Calculated properties

DFT (r2SCAN) gives a neutral Hf vacancy in Hf2VSnS8 (P2/m, monoclinic) (periodic cell with 36 atoms) a cell spin magnetic moment of 1 μ_B and a maximum site-projected spin moment of 0.301 μ_B.